According to GGA-PBEsol, Mg2Pd3Sb in P-3m1 has a softest optical mode frequency at q = 0 (negative if unstable) of 71.32 cm-1.
According to GGA-PBEsol, triclinic Ca₂LaRuO₆ (calcium lanthanum ruthenium oxide) in P-1 (keeping the Ba₂LaRuO₆ lattice) (remark: doubtful: the cells may differ in a second way, such as a distortion that only some of them made, so their differences needn't come from the stated change) has a softest optical mode frequency at q = 0 (negative if unstable) of 110.6 cm-1.
At the SevenNet-l3i5 (machine-learned potential) level, AgNi<sub>2</sub>AlO<sub>4</sub> in I-42m, no. 121 (-1.2% biaxial strain in the (110) plane) shows a softest optical mode frequency at q = 0 (negative if unstable) of 49.42 cm-1.
At the PET-OMAD-S (machine-learned potential) level, Mg<sub>2</sub>Cd<sub>3</sub>Se<sub>5</sub> in R-3m, no. 166 (+1.8% shear strain between [1-100] and [11-20]) shows a softest optical mode frequency at q = 0 (negative if unstable) of 41.23 cm-1.
According to r²SCAN, NaAlAsH in P6<sub>3</sub>mc, no. 186 (at 12 GPa) has a softest optical mode frequency at q = 0 (negative if unstable) of 93.33 cm-1, an average high-frequency dielectric constant of 6.159, an orientationally averaged refractive index in the long-wavelength limit of 2.482 and a Δn (n<sub>e</sub> − n<sub>o</sub>) of -0.361.
At the r²SCAN level, CdPtNiPb in F-43m shows a softest optical mode frequency at q = 0 (negative if unstable) of 60.91 cm-1.
According to GGA-PBEsol, HfZrO<sub>4</sub> in I-4m2, no. 119 (at 10 GPa) has a softest optical mode frequency at q = 0 (negative if unstable) of 102.5 cm-1.
At the MACE-MPA-0 (machine-learned potential) level, Cs<sub>3</sub>H<sub>2</sub>F in Immm, no. 71 (at 1.5 GPa) shows a softest optical mode frequency at q = 0 (negative if unstable) of 46.15 cm-1.
At the rev-vdW-DF2 level, Ba<sub>2</sub>Hg in I4/mmm, no. 139 shows a softest optical mode frequency at q = 0 (negative if unstable) of 57.71 cm-1.
At the PET-MAD-S 1.6 (machine-learned potential) level, NaBrF2 in P63/mmc shows a softest optical mode frequency at q = 0 (negative if unstable) of -42.51 cm-1.
According to PET-OMAD-S (machine-learned potential), Ba2AgSi in R3m has a softest optical mode frequency at q = 0 (negative if unstable) of 55.09 cm-1.
According to HSE, Cu3Au-type HfIr<sub>3</sub> (+1.5% shear strain between [001] and [110]) has a softest optical mode frequency at q = 0 (negative if unstable) of 138.1 cm-1.
According to r²SCAN, MoPd<sub>3</sub> in I4/mmm, no. 139 has a softest optical mode frequency at q = 0 (negative if unstable) of 138.0 cm-1.
At the r²SCAN level, CuGaCl<sub>4</sub> in I-4, no. 82 (+1% biaxial strain in the (001) plane) shows a softest optical mode frequency at q = 0 (negative if unstable) of 56.51 cm-1, an average high-frequency dielectric constant of 3.106, an orientationally averaged refractive index in the long-wavelength limit of 1.762 and a Δn (n<sub>e</sub> − n<sub>o</sub>) of 0.062.
At the LDA level, Pb<sub>6</sub>SiO<sub>8</sub> in F-43m, no. 216 shows a softest optical mode frequency at q = 0 (negative if unstable) of -29.03 cm-1.
According to HSE, Cs2LiAlCl6 in Fm-3m (+1.5% biaxial strain in the (111) plane) has a softest optical mode frequency at q = 0 (negative if unstable) of -88.98 cm-1.
According to SevenNet-0+D3(BJ) (machine-learned potential), IrSnS in P2<sub>1</sub>/c, no. 14 has a softest optical mode frequency at q = 0 (negative if unstable) of 48.21 cm-1.
At the GGA-PBEsol level, CaSc<sub>2</sub>O<sub>4</sub> in Fd-3m, no. 227 shows a softest optical mode frequency at q = 0 (negative if unstable) of 152.4 cm-1, an average high-frequency dielectric constant of 4.114, an isotropic average of the lattice thermal conductivity tensor at 300 K of 12.96 W m-1 K-1, an average κ<sub>L</sub> at 300 K (isotopically pure) of 13.01 W m-1 K-1, an orientationally averaged refractive index in the long-wavelength limit of 2.028 and a Δn (n<sub>e</sub> − n<sub>o</sub>) of 0.000.
At the HSE level, CsNaCdS<sub>2</sub> in I-4m2, no. 119 shows a softest optical mode frequency at q = 0 (negative if unstable) of 34.20 cm-1.
According to GGA-PBEsol, L21 NbRu<sub>2</sub>Al (-1.6% uniaxial strain along [001]) has a softest optical mode frequency at q = 0 (negative if unstable) of 204.8 cm-1.
According to GGA-PBEsol, BeCdSe<sub>2</sub> in Cm, no. 8 (-2.25% biaxial strain in the (010) plane, other dimensions held) has a softest optical mode frequency at q = 0 (negative if unstable) of 33.50 cm-1, an average high-frequency dielectric constant of 7.017 and an orientationally averaged refractive index in the long-wavelength limit of 2.649.
According to GGA-PBEsol, UV<sub>2</sub> in Fd-3m, no. 227 has a softest optical mode frequency at q = 0 (negative if unstable) of 96.57 cm-1.
According to r²SCAN, Mg2TiO4 in P-3m1 (+4.5% shear strain between [1-100] and [0001]) has a softest optical mode frequency at q = 0 (negative if unstable) of 94.97 cm-1, an average high-frequency dielectric constant of 3.288 and an orientationally averaged refractive index in the long-wavelength limit of 1.813. Experiment gives unstrained Mg2TiO4 (cubic, Fd-3m) a refractive index of 1.959 (at 589 nm).
At the GGA-PBEsol level, AgCuHgGeS<sub>4</sub> in I-4, no. 82 shows a softest optical mode frequency at q = 0 (negative if unstable) of 32.74 cm-1.
According to SOGGA11, Mg<sub>2</sub>SeTe in R-3m, no. 166 (+0.5% uniaxial strain along [1-100]) has a softest optical mode frequency at q = 0 (negative if unstable) of 87.28 cm-1.
At the r²SCAN level, Ge<sub>7</sub>S<sub>2</sub>Se<sub>2</sub>Te<sub>3</sub> in C2/m, no. 12 shows a softest optical mode frequency at q = 0 (negative if unstable) of -141.8 cm-1.
According to r²SCAN, Al<sub>5</sub>P<sub>2</sub>As<sub>2</sub>Bi in R3m, no. 160 (-1.5% biaxial strain in the (0001) plane) has a softest optical mode frequency at q = 0 (negative if unstable) of 37.07 cm-1.
According to HSE, CsTlCaBrI<sub>3</sub> in Imm2, no. 44 has a softest optical mode frequency at q = 0 (negative if unstable) of -31.44 cm-1.
At the GGA-PBEsol level, CdY<sub>2</sub>ScC in P4/mmm, no. 123 shows a softest optical mode frequency at q = 0 (negative if unstable) of 86.86 cm-1.
At the PET-MAD-S 1.6 (machine-learned potential) level, Zr<sub>2</sub>PdSb<sub>3</sub> in P-4m2, no. 115 shows a softest optical mode frequency at q = 0 (negative if unstable) of 51.40 cm-1.
At the r²SCAN level, GaPbIO<sub>6</sub> in P312, no. 149 (+1% biaxial strain in the (0001) plane) shows a softest optical mode frequency at q = 0 (negative if unstable) of 77.69 cm-1, an average high-frequency dielectric constant of 4.166 and an orientationally averaged refractive index in the long-wavelength limit of 2.041.
At the PET-MAD-S 1.6 (machine-learned potential) level, ZrNbSb in I4/mmm, no. 139 (+2% biaxial strain in the (100) plane, other dimensions held) shows a softest optical mode frequency at q = 0 (negative if unstable) of 75.62 cm-1.